Calculated properties

DFT (r2SCAN) run on CuCo4AlSe8 (F-43m) finished: highest polar longitudinal frequency = 358 cm-1
DFT (r2SCAN) run on monoclinic Ca₃Si₂As₄ (No. 14) finished: highest polar longitudinal frequency = 492 cm-1
DFT (r2SCAN) run on Ga7AlP8 (F-43m) finished: highest polar longitudinal frequency = 448 cm-1
DFT (r2SCAN) run on double perovskite YBa₂SbO₆ (No. 225) finished: highest polar longitudinal frequency = 715 cm-1
r2SCAN and r2SCAN+rVV10 run on orthorhombic VAgRb₂S₄ (No. 70) finished: highest polar longitudinal frequency = 480 cm-1
DFT (r2SCAN) run on orthorhombic SmSeO₃Cl (No. 62) finished: highest polar longitudinal frequency = 903 cm-1
DFT (r2SCAN) run on trigonal Zn₂MgAs₂ (No. 164) finished: highest polar longitudinal frequency = 273 cm-1
r2SCAN+U and HSE06 run on MnCr2GeSe6 (R3) finished: highest polar longitudinal frequency = 272 cm-1
r2SCAN+U and HSE06 run on trigonal Fe₂YBa₃O₉ (No. 156) finished: highest polar longitudinal frequency = 772 cm-1
r2SCAN and r2SCAN+rVV10 run on AgScZrSe4 (Imma) finished: highest polar longitudinal frequency = 288 cm-1
DFT (r2SCAN) run on tetragonal AuAgF₄ (No. 140) finished: highest polar longitudinal frequency = 592 cm-1
r2SCAN+U and HSE06 run on olivine-type NiLiAsO₄ finished: highest polar longitudinal frequency = 908 cm-1